Compound; Method; Remark; Vacuum WF of the gate electrode with the dielectric removed [eV]
film of La3Os on ZrO2; DFT (r2SCAN); a learned potential made the glass; 2.687